When ordered Bi2Se2.5S0.5 in C2/m, monoclinic is calculated with r²SCAN+rVV10, the Bi 6s PDOS per atom integrated over occupied states is 2.0, the centroid of the occupied Bi 6s PDOS (E_VBM = 0) is -10.40 eV, the Bi 6p PDOS per atom integrated over occupied states is 2.3, the Se 4p PDOS per atom integrated over occupied states is 4.5, the centroid of the occupied Se 4p PDOS (E_VBM = 0) is -2.04 eV and the S 3p PDOS per atom integrated over occupied states is 4.7.
We ran PBEsol on Ba9Ge4O in I4/m, tetragonal and found that its ΔH_f is -0.8 eV atom⁻¹.
We ran r2SCAN on thulium copper germanide (TmCuGe) in P63/mmc, hexagonal and found that its average Bader charge of Tm is 1.66 e, its average Bader charge of Cu is -0.48 e and its average Bader charge of Ge is -1.18 e.
We ran strained cells' stresses (r²SCAN) on Cu3TaTe4 in Fmm2 and found that its longitudinal elastic constant c_l (input to AMSET) is 66 GPa.
We ran vdW-DF3-opt1 on C4Cl6 in C2/m and found that its hole effective mass m_h* harmonically averaged over directions is 1.834 mₑ.
When BaMg2LaMn intermetallic in P4/mmm, tetragonal is calculated with BEEF-vdW, the calculated energy gap is 0.0 eV.
We ran r2SCAN on ordered Zr0.2Ti0.8Rh in P4/mmm, tetragonal and found that its average Bader charge of Zr is 1.38 e, its average Bader charge of Ti is 1.47 e and its average Bader charge of Rh is -1.45 e.
We ran r2SCAN on YAuGa intermetallic in P63/mmc, hexagonal and found that its C11 is 210 GPa, its C12 is 84.1 GPa, its C13 is 57.9 GPa, its C33 is 108 GPa and its C44 is 49.8 GPa.
We ran r²SCAN with HSE06 band edges on a magnesium-for-indium substitution in copper indium gallium sulfide (Cu2InGaS4) in I-4, tetragonal (in the growth environment that most promotes this defect) and found that its defect formation energy ΔH_D,q (q = 0, E_F = E_V) is 0.88 eV and its defect formation energy ΔH_D,q (q = -1, E_F = E_V) is 0.96 eV.
We ran WC on iron ruthenium silicide (Fe4RuSi7) in Amm2, orthorhombic (two widely spaced dopants) and found that its average DOS within approximately ±0.4 eV of the Fermi level is 0.616 states/eV per atom.
When ordered Hg0.125Zn0.875Se in P3m1, trigonal (in the HgZn7S8 lattice) is calculated with RS-DDH, the calculated smallest direct gap is 1.843 eV.
We ran r²SCAN with HSE06 band edges on the calcium vacancy in calcium silver phosphide (CaAgP) in P-62m, hexagonal (in the growth environment that most promotes this defect) and found that its defect formation enthalpy with the Fermi energy at midgap is 1.06 eV.